At the r2SCAN meta-GGA level, Ca$_3$GeIn$_3$Pd$_2$ (P$\bar{6}$2m) shows a unit cell volume of 207.8 Å³ and a number of formula units Z of 1.
At the DFT (PBE) level, Ca$_2$MgO$_8$P$_2$ (R$\bar{3}$m) shows a unit cell volume (hexagonal axes) of 442.4 Å³ and a number of atoms in the cell of 39.
According to PET-OMat-S (machine-learned potential), CoGeMn (P$\bar{6}$2m) has a unit cell volume of 117.2 Å³ and a number of formula units Z of 3.
At the r2SCAN meta-GGA level, AsMgRb (P$\bar{6}$m2) shows a unit cell volume of 96.69 Å³ and a number of atoms in the cell of 3.
At the HSE06 hybrid DFT level, Ba$_5$BiO$_2$Sb (Cm) shows a unit cell volume (18 atoms) of 623.3 Å³.
At the PET-OMat-S (machine-learned potential) level, Al$_3$Fe$_6$Si$_2$V (Cmmm) shows a unit cell volume (Z = 2) of 269.9 Å³.
According to r2SCAN+rVV10, CoFeGaRu (F$\bar{4}$3m) has a unit cell volume (Z = 4) of 197.8 Å³.
At the LAK level, GeMg$_2$ (Pnma) shows a unit cell volume (12 atoms) of 240.8 Å³.
According to r2SCAN meta-GGA, Ir$_3$LaPd$_2$ (P6/mmm) has a unit cell volume (6 atoms) of 107.0 Å³.
According to PET-MAD-S 1.6 (machine-learned potential), AsO$_8$Sr$_3$V (R3m) has a unit cell volume (hexagonal axes) of 545.7 Å³, a number of atoms in the cell of 39 and a volume per atom of 13.99 Å³.
At the r2SCAN+D3(BJ) level, AlPdTa (I4mm) shows a unit cell volume (6 atoms) of 91.10 Å³ and a volume per atom of 15.18 Å³.
According to DFT (PBEsol), Ca$_4$PoTe$_3$ (Pm$\bar{3}$m) has a unit cell volume of 254.0 Å³ and a number of formula units Z of 1.
According to r2SCAN meta-GGA, RbKTl2Br4 (P2/m) has a unit cell volume of 305.3 Å³ and a number of formula units Z of 1.
According to rVV10, PtSe$_4$Te (C2/m) has a unit cell volume of 308.2 Å³, a number of atoms in the cell of 12 and a volume per atom of 25.68 Å³.
According to r2SCAN meta-GGA, BaO$_2$Sn (P2$_1$/c) has a unit cell volume of 316.8 Å³, a number of atoms in the cell of 16 and a volume per atom of 19.80 Å³.
At the mBEEF level, Cd$_2$Fe$_3$Si (R$\bar{3}$m) shows a unit cell volume (hexagonal axes, 18 atoms) of 261.2 Å³.
According to PBE+U, Ca$_2$CrO$_9$P$_2$ (P2$_1$/m) has a unit cell volume of 344.4 Å³ and a number of formula units Z of 2.
According to r2SCAN meta-GGA, V8Au (I4/mmm) has a unit cell volume (Z = 2) of 245.7 Å³.
According to HSE03, ZrTiNi (P4/nmm) has a unit cell volume of 98.45 Å³, a number of formula units Z of 2 and a volume per atom of 16.41 Å³.
At the AM05 level, Sr2SnZrS2O4 (I4/m) shows a unit cell volume (Z = 2) of 340.1 Å³ and a volume per atom of 17.01 Å³.
At the HSE06 hybrid DFT level, BBaCuSe$_3$ (C2/m) shows a unit cell volume of 611.9 Å³ and a number of formula units Z of 4.
According to r2SCAN+rVV10, ordered BiTe$_{0.5}$Se$_{2.5}$ (R$\bar{3}$m) has a unit cell volume (hexagonal axes) of 679.9 Å³, a number of atoms in the cell of 24 and a volume per atom of 28.33 Å³.
At the r2SCAN meta-GGA level, Pd6Bi3Sb (Pmm2) shows a unit cell volume of 198.8 Å³ and a number of atoms in the cell of 10.
At the r2SCAN meta-GGA level, Cs2TlCl5 (I4mm) shows a unit cell volume (16 atoms) of 595.3 Å³ and a volume per atom of 37.21 Å³.
At the r2SCAN meta-GGA level, Fe$_8$TbV$_4$ (I4/mmm) shows a unit cell volume of 352.3 Å³ and a number of atoms in the cell of 26.
According to MS2, CaCu$_2$In (P4/mmm) has a unit cell volume (4 atoms) of 75.10 Å³.
At the DFT-LDA level, ScGe2SbS5 (P3m1) shows a unit cell volume (9 atoms) of 180.2 Å³.
According to r2SCAN meta-GGA, bcc Nb has a unit cell volume of 36.09 Å³, a number of atoms in the cell of 2 and a volume per atom of 18.04 Å³.
At the DFT (PBEsol) level, AgCuGeSe$_4$Zn (I$\bar{4}$) shows a unit cell volume (Z = 2) of 364.4 Å³.
At the r2SCAN+rVV10 level, CrVS2Se2 (P3m1) shows a unit cell volume (6 atoms) of 109.6 Å³ and a volume per atom of 18.27 Å³.
At the r2SCAN meta-GGA level, Ba$_2$HInO$_3$ (Immm) shows a unit cell volume (Z = 2) of 230.2 Å³.
At the r2SCAN meta-GGA level, Mn$_5$O$_4$ (C222) shows a unit cell volume (Z = 4) of 461.2 Å³ and a volume per atom of 12.81 Å³.